Calculated properties

Compound	Method	Result
I4/mmm WSi2(101) on Pnma LaYO3(001)	r²SCAN+rVV10	minimum atom–atom distance between film and substrate 1.70 Å; dipole potential step across the interface 2.90 eV
tetragonal ZnGeP2(110) with a hexagonal La(0001) overlayer	r²SCAN+rVV10	minimum atom–atom distance between film and substrate 2.87 Å; dipole potential step across the interface -1.14 eV
orthorhombic Ba3P4(010) with an antifluorite Ir2P(100) overlayer	r²SCAN+rVV10	minimum atom–atom distance between film and substrate 2.27 Å; dipole potential step across the interface 2.32 eV
hexagonal Si3N4(10-10) with a tetragonal BaNb4O6(001) overlayer	r²SCAN+rVV10	minimum atom–atom distance between film and substrate 1.62 Å; dipole potential step across the interface -2.82 eV
P-6m2 NbN(10-11) on P4/nmm SnO(001)	r²SCAN+rVV10	minimum atom–atom distance between film and substrate 2.82 Å; dipole potential step across the interface -0.45 eV
β-Zr2N2S(10-10) with an orthorhombic TiSi(001) overlayer	r²SCAN+rVV10	minimum atom–atom distance between film and substrate 1.86 Å; dipole potential step across the interface -0.31 eV
cubic ZnGa2O4(110) with a marcasite-type NiSb2(110) overlayer	r²SCAN+rVV10	minimum atom–atom distance between film and substrate 2.03 Å; dipole potential step across the interface -0.545 eV
B1 NaI(110) with a cubic PdCu3(110) overlayer	r²SCAN+rVV10	minimum atom–atom distance between film and substrate 2.66 Å; dipole potential step across the interface 0.82 eV
tetragonal ZnP2(001) with a cubic ScAl3(100) overlayer	r²SCAN+rVV10	minimum atom–atom distance between film and substrate 2.48 Å; dipole potential step across the interface -0.33 eV
α-AlAsO4(01-12) with a monoclinic ZnWO4(110) overlayer, coincidence cell 3	r²SCAN+rVV10	minimum atom–atom distance between film and substrate 1.66 Å
P63/mmc Ho(10-10) on P4/nmm BaHfN2(001)	r²SCAN+rVV10	minimum atom–atom distance between film and substrate 2.23 Å; dipole potential step across the interface 3.08 eV
orthorhombic SrBi2Ta2O9(100) with an α-Al(100) overlayer	r²SCAN+rVV10	minimum atom–atom distance between film and substrate 1.80 Å; dipole potential step across the interface -0.689 eV
hexagonal SrIn2P2(0001) with a cubic YB12(111) overlayer	r²SCAN+rVV10	minimum atom–atom distance between film and substrate 2.28 Å
cubic InP(110) with a tetragonal TaO2(110) overlayer	r²SCAN+rVV10	minimum atom–atom distance between film and substrate 1.71 Å; dipole potential step across the interface -0.267 eV
hexagonal CdSe(11-20) with an orthorhombic NiGe(101) overlayer	r²SCAN+rVV10	minimum atom–atom distance between film and substrate 2.36 Å; dipole potential step across the interface -0.18 eV
tetragonal BaTiO3(100) with a tetragonal WSi2(001) overlayer	r²SCAN+rVV10	minimum atom–atom distance between film and substrate 1.69 Å; dipole potential step across the interface 0.510 eV
cubic GaAs(110) with a tetragonal TaO2(100) overlayer	r²SCAN+rVV10	minimum atom–atom distance between film and substrate 1.98 Å
rock-salt CdO(100) with a cubic ScSb(100) overlayer	r²SCAN+rVV10	minimum atom–atom distance between film and substrate 1.97 Å; dipole potential step across the interface 0.715 eV
orthorhombic BaSiO3(001) with a hexagonal Zr3Al3C5(0001) overlayer	r²SCAN+rVV10	minimum atom–atom distance between film and substrate 1.88 Å; dipole potential step across the interface 2.69 eV
P42/mnm IrO2(100) on Fm-3m BaF2(111), fit 4	r²SCAN+rVV10	minimum atom–atom distance between film and substrate 1.98 Å; dipole potential step across the interface 1.20 eV
tetragonal BaSrTi2O6(110) [perovskite (100)] with an orthorhombic HfSi2(010) overlayer	r²SCAN+rVV10	minimum atom–atom distance between film and substrate 2.09 Å; dipole potential step across the interface 0.12 eV
cubic InP(100) with a tetragonal CdSnP2(100) overlayer, coincidence cell 2	r²SCAN+rVV10	d_min across the interface 2.49 Å
tetragonal LaCuOSe(100) with a body-centered tetragonal In(101) overlayer	r²SCAN+rVV10	minimum atom–atom distance between film and substrate 2.25 Å; dipole potential step across the interface 0.84 eV
trirutile Bi2MgO6(100) with a hexagonal Hf(10-10) overlayer	r²SCAN+rVV10	minimum atom–atom distance between film and substrate 1.92 Å; dipole potential step across the interface -2.59 eV